DFT results

We ran hybrid DFT (HSE06) on monoclinic KRb₃Cs₂F₆ (C2/m, monoclinic) and found that its computed minimum direct energy gap is 7.61 eV and its computed E_g (with SOC) is 7.42 eV. We ran DFT (r2SCAN) on ThAs2 (P4/nmm) and found that its plasma energy ħω_p is 4.93 eV, its r.m.s. Fermi speed is 8.89 ×10⁵ m/s, its ρ·λ is 19.3 ×10⁻¹⁶ Ω m², its minimum unscreened plasma frequency is 3.22 eV, its ω_p,max is 5.59 eV and its ρ_0λ along the best axis is 15.9 ×10⁻¹⁶ Ω m². When rhombohedral InSbSe₂ (R3̄m, rhombohedral) is calculated with r²SCAN+rVV10, the electronic DOS at the Fermi energy is 0.044 per eV per atom. We ran DFT (r2SCAN) on rhombohedral Ga₂PtLi₂ (R3̄m, rhombohedral) and found that its computed band gap is 0.0 eV. When cubic Zn₂AuHf (F4̄3m, cubic) (cell parameters taken from HfPdZn₂) is calculated with DFT (r2SCAN), the N(E) within ~0.2 eV of E_F is 0.296 states/eV per atom, the average electron speed at the Fermi level is 7.702 10⁵ m/s, the Drude ħω_p (rms average over x, y and z) is 5.697 eV and the ρ_0λ averaged over transport directions is 12.83 10⁻¹⁶ Ω m². We ran DFT (r2SCAN) on a (110)-oriented surface of tetragonal HfY₄N₅ (I4, tetragonal) (Y-terminated, with N beneath) and found that its work function φ is 1.9 eV. When monolayer MoSeTe stacked on monolayer GaS is calculated with r²SCAN+rVV10 with HSE06 band edges (remark: this method failed a lab check: barrier for holes), the hole barrier from GaS into MoSeTe is -1.824 eV. When rhombohedral Pd₂CsS₃ (R3̄m, rhombohedral) is calculated with r²SCAN+rVV10 shifted to the HSE06 gap, the computed blueshift of the absorption onset from the bandgap is 0.04 eV, the threshold energy for direct absorption of 10 per micrometer is 2.04 eV, the direct-transition absorption coefficient α(589 nm) is 19 per μm and the η_max of an ideal 0.5 μm thick solar cell (direct transitions only) is 25.5 %.